Simulation summary

PtCd3 intermetallic (I4/mmm, No. 139) / r2SCAN+SOC / volume of the unit cell (Z = 2) 147.4 Å³
seligmannite PbCuAsS3 / revTPSS / volume of the unit cell 532.3 Å³ / number of atoms in the cell 24
YNi2Al intermetallic (P4/mmm, No. 123) / mBEEF / volume of the unit cell 60.45 Å³ / number of formula units Z 1 / volume per atom 15.11 Å³
strontium rhodium silicide (SrRhSi3) (I4mm, No. 107) / HSE06 / volume of the unit cell (10 atoms) 178.9 Å³ / volume per atom 17.89 Å³
PtPd2Te3Se3 (P3m1, No. 156) / MACE-MPA-0 (machine-learned potential) / volume of the unit cell (9 atoms) 209.6 Å³ / volume per atom 23.29 Å³
barium rhodium boride (BaRh2B2) (Fddd, No. 70) / r2SCAN / volume of the unit cell (40 atoms) 640.4 Å³
NiAs-type magnesium telluride / r2SCAN / volume of the unit cell (4 atoms) 105.3 Å³
In2Ga3AlAsP5 (Cm) / MACE-MPA-0 (machine-learned potential) / volume of the unit cell (24 atoms) 555.6 Å³
YRhPtZn (F-43m) / OFR2 / volume of the unit cell 267.6 Å³ / number of atoms in the cell 16 / volume per atom 16.73 Å³
baddeleyite-type TaNO / r2SCAN / volume of the unit cell 128.0 Å³ / number of formula units Z 4
AuAl (Pnma) / r2SCAN / volume of the unit cell 137.8 Å³ / number of formula units Z 4
sodium barium palladium hydride (NaBaPdH3) (P63/mmc, No. 194) / MACE-MPA-0 (machine-learned potential) / volume of the unit cell (Z = 2) 196.7 Å³ / volume per atom 16.39 Å³
arsenic triiodide (AsI3) (R-3, No. 148) / r2SCAN+rVV10 / volume of the unit cell (hexagonal axes, 24 atoms) 905.5 Å³
indium aluminum nitride (In3AlN4) (Pmc21, No. 26) / PBE / volume of the unit cell 231.4 Å³ / number of atoms in the cell 16
SbAlPAs (I41md, No. 109) / PET-OMat-S (machine-learned potential) / volume of the unit cell 331.0 Å³ / number of formula units Z 4 / volume per atom 20.69 Å³
IrPd3 intermetallic (Pm-3m, No. 221) / SevenNet-l3i5 (machine-learned potential) / volume of the unit cell 60.81 Å³ / number of formula units Z 1 / volume per atom 15.20 Å³
Cd7Se5Te2 (R3m) / PBEsol / volume of the unit cell (hexagonal axes) 1255 Å³ / number of formula units Z 3
Mg4Sb2O9 (P-3c1, No. 165) / r2SCAN / volume of the unit cell 322.2 Å³ / number of formula units Z 2
calcium hafnium zirconium sulfide (Ca2HfZrS6) (R3, No. 146) / PET-OMAD-S (machine-learned potential) / volume of the unit cell (hexagonal axes, 30 atoms) 689.0 Å³
Rb2TlSbO4 (Imm2, No. 44) / PBEsol / volume of the unit cell (16 atoms) 353.8 Å³
hafnium titanium nitride (Hf3TiN2) (Amm2, No. 38) / r2SCAN / volume of the unit cell (12 atoms) 174.5 Å³ / volume per atom 14.54 Å³
lithium lanthanum nickel silicide (LiLaNiSi) (F-43m, No. 216) / r2SCAN / volume of the unit cell 273.0 Å³ / number of atoms in the cell 16 / volume per atom 17.06 Å³
TaWCN (P3m1) / PBE / volume of the unit cell (4 atoms) 51.91 Å³ / volume per atom 12.98 Å³
Nb3V3CoRh intermetallic (R3, No. 146) / MS0 / volume of the unit cell (hexagonal axes) 352.4 Å³ / number of formula units Z 3
vanadium digermanide (VGe2) (P6222, No. 180) / r2SCAN / volume of the unit cell 129.7 Å³ / number of atoms in the cell 9
La2PtCu3 intermetallic (Pmm2, No. 25) / r2SCAN / volume of the unit cell (6 atoms) 127.0 Å³
delta′-niobium nitride / r2SCAN / volume of the unit cell 43.36 Å³ / number of atoms in the cell 4
silver mercury aluminum telluride (AgHg2AlTe4) (I-42m, No. 121) / OFR2 / volume of the unit cell 515.7 Å³ / number of formula units Z 2
rock-salt SnTe (Fm-3m) / r2SCAN / volume of the unit cell 258.1 Å³ / number of atoms in the cell 8
sodium cadmium titanium oxide (Na2CdTiO4) (I-4, No. 82) / r2SCAN / volume of the unit cell (Z = 2) 239.6 Å³ / volume per atom 14.98 Å³
Y6PSb5 (C2/m) / r2SCAN / volume of the unit cell (24 atoms) 689.2 Å³ / volume per atom 28.72 Å³
Sr3Hg9TeS11 (C2, No. 5) / r2SCAN+rVV10 / volume of the unit cell (Z = 2) 1219 Å³